rev-vdW-DF2 run on Sr3Bi2S6 in R-3m finished: cell volume V (hexagonal axes) = 880.5 Å³, number of atoms in the cell = 33
DFT (r2SCAN) run on BaPd2Sn in C2/m finished: cell volume V (8 atoms) = 207.7 Å³
Stillinger-Weber (force field) run on Cd4SSeTe2 in P-42m finished: cell volume V = 239.5 Å³, number of atoms in the cell = 8, volume per atom = 29.93 Å³
PET-OMat-S (machine-learned potential) run on TaVO5 in P2_1/m finished: cell volume V = 186.6 Å³, number of atoms in the cell = 14
DFT (r2SCAN) run on B2 VFe finished: cell volume V (2 atoms) = 25.28 Å³, volume per atom = 12.64 Å³
DFT (PBEsol) run on CdZn2SeTe2 in Imm2 finished: cell volume V (Z = 2) = 334.5 Å³, volume per atom = 27.87 Å³
DFT (r2SCAN) run on KRb2Ag3O6 in P2/m finished: cell volume V = 201.8 Å³, number of formula units Z = 1, volume per atom = 16.81 Å³
DFT (PBEsol) run on BeZn2STe2 in P63mc finished: cell volume V = 275.7 Å³, number of atoms in the cell = 12, volume per atom = 22.98 Å³
HISS+SOC run on La2Pd2AlInGa4 in Pmm2 finished: cell volume V = 207.1 Å³, number of formula units Z = 1
DFT (r2SCAN) run on GdInS2 in R-3m finished: cell volume V (hexagonal axes) = 315.6 Å³, number of atoms in the cell = 12
rigid-ion Morse (force field) run on α-quartz SiO2 in P3_221 finished: cell volume V (Z = 3) = 114.1 Å³
hybrid DFT (HSE06) run on InAl5As3Bi3 in P3m1 finished: cell volume V = 337.7 Å³, number of formula units Z = 1
DFT (r2SCAN) run on pyrostilpnite Ag3SbS3 finished: cell volume V = 622.2 Å³, number of atoms in the cell = 28, volume per atom = 22.22 Å³
DFT (PBEsol) run on Sr2Rh4CuSb3 in P-4m2 finished: cell volume V = 205.2 Å³, number of formula units Z = 1
DFT (LDA) run on Al2SbBi in R3m finished: cell volume V (hexagonal axes) = 359.9 Å³, number of atoms in the cell = 12
DFT (PBEsol) run on In2Ga2P3Sb in Cmm2 finished: cell volume V = 395.0 Å³, number of atoms in the cell = 16, volume per atom = 24.69 Å³
PET-OMAD-S+D3(BJ) (machine-learned potential) run on InGa2B2P5 in R3m finished: cell volume V (hexagonal axes, Z = 3) = 506.8 Å³
AM05 run on HfRuIr6 in P4/mmm finished: cell volume V = 115.4 Å³, number of formula units Z = 1
r2SCAN+U run on MgNiO2 in Pm finished: cell volume V = 47.12 Å³, number of formula units Z = 1
hybrid DFT (HSE06) run on Fr2MoAgI6 in Fm-3m finished: cell volume V (40 atoms) = 1644 Å³
DFT (LDA) run on Sc2N in R-3m finished: cell volume V (hexagonal axes) = 274.8 Å³, number of atoms in the cell = 18, volume per atom = 15.27 Å³
PBE+D3 run on Pt2B in P6_3/mmc finished: cell volume V = 75.54 Å³, number of atoms in the cell = 6, volume per atom = 12.59 Å³
PET-OMAD-S (machine-learned potential) run on Zr6PtAl2 in P-62m finished: cell volume V = 183.2 Å³, number of atoms in the cell = 9, volume per atom = 20.35 Å³
DFT (r2SCAN) run on Be2SeTe in P-4m2 finished: cell volume V = 79.43 Å³, number of formula units Z = 1, volume per atom = 19.86 Å³
DFT (PBE) run on CaMnSnO4 in Imma finished: cell volume V = 394.3 Å³, number of atoms in the cell = 28
DFT (PBEsol) run on χ-WCo3 finished: cell volume V = 89.66 Å³, number of atoms in the cell = 8
optB88-vdW run on RuCuGaAl in F-43m finished: cell volume V (16 atoms) = 217.6 Å³
DFT (r2SCAN) run on Mg6Se2STe3 in P31m finished: cell volume V = 349.0 Å³, number of atoms in the cell = 12
DFT (PBE) run on HfTaSi2 in R-3m finished: cell volume V (hexagonal axes, Z = 3) = 217.6 Å³
DFT (PBEsol) run on Mg2Hf2CuAgZn2 in P-4m2 finished: cell volume V (8 atoms) = 134.2 Å³
revTPSS run on α-WO3 in P4/ncc finished: cell volume V = 221.7 Å³, number of atoms in the cell = 16, volume per atom = 13.86 Å³
DFT (LDA) run on Ru2CuPtO8 in Immm finished: cell volume V (24 atoms) = 242.5 Å³